Simulation summary

formula	space group	functional	result
Sc₂ZrZn₂	#63	r2SCAN	magnetic moment at the Zr site 0.07 μ_B
V₂IrPt₈	#12	r2SCAN	magnetic moment at the V site 1.12 μ_B; magnetic moment at the Ir site -0.20 μ_B
BaNi₂F₈	#5	r²SCAN+U	magnetic moment at the Ni site 0.97 μ_B
C₁₆H₁₂CuN₈	#15	r²SCAN+rVV10	magnetic moment at the Cu site 0.68 μ_B
CeAc(BO₃)₂	#15	r²SCAN+U	magnetic moment at the Ce site 0.94 μ_B
ZrFe₅B₂	#71	r2SCAN	magnetic moment at the Zr site -0.23 μ_B; magnetic moment at the B site -0.18 μ_B
RbCaCeCl₆	#163	r²SCAN+U	magnetic moment at the Ce site 0.99 μ_B
Na3InPu3Se8	R-3m	r²SCAN+rVV10	magnetic moment at the Pu site 4.61 μ_B
Zr₂FeIr₉	#123	r2SCAN	magnetic moment at the Fe site 3.27 μ_B
Mg₂TiFeRh₄	#123	r2SCAN	magnetic moment at the Ti site -0.25 μ_B; magnetic moment at the Fe site 3.47 μ_B; magnetic moment at the Rh site 0.38 μ_B
AgV₂Br₆	#162	r²SCAN+U+rVV10	magnetic moment at the V site 2.26 μ_B; magnetic moment at the Br site -0.03 μ_B
Cs₂Am(AsO₄)₂	#141	r2SCAN	magnetic moment at the Am site 4.75 μ_B
HgMnSe₂	#166	r²SCAN+rVV10	magnetic moment at the Hg site -0.05 μ_B; magnetic moment at the Mn site 3.27 μ_B; magnetic moment at the Se site -0.14 μ_B
Ti₂VIr₂CuAl₂	#115	r2SCAN	magnetic moment at the Ti site -0.05 μ_B; magnetic moment at the V site 2.00 μ_B; magnetic moment at the Cu site -0.07 μ_B
TiV₁₄W	#65	r2SCAN	magnetic moment at the Ti site 0.36 μ_B; magnetic moment at the W site -0.12 μ_B
Rb₃La₂CeTe₆	#12	r²SCAN+rVV10	magnetic moment at the Ce site 1.04 μ_B
Bi₂CuMnS₅	#36	r2SCAN	magnetic moment at the Cu site -0.11 μ_B; magnetic moment at the Mn site 3.87 μ_B
K2CuF4	I4/mmm	r2SCAN	magnetic moment at the Cu site 0.77 μ_B
Cr2PaSbO8	I-4m2	r²SCAN+U	magnetic moment at the Pa site 0.10 μ_B
Co₅Si	#65	r2SCAN	magnetic moment at the Si site -0.05 μ_B
PuTa₃O₁₀	#70	r2SCAN	magnetic moment at the Pu site 2.52 μ_B
Co₂NiSi	#225	r2SCAN	magnetic moment at the Co site 1.39 μ_B; magnetic moment at the Ni site 0.77 μ_B; magnetic moment at the Si site -0.05 μ_B
ScMnRh₂	#123	r2SCAN	magnetic moment at the Sc site -0.09 μ_B; magnetic moment at the Mn site 4.01 μ_B; magnetic moment at the Rh site 0.37 μ_B
Li₅NiSi₂O₈	#5	r²SCAN+U	magnetic moment at the Ni site 1.95 μ_B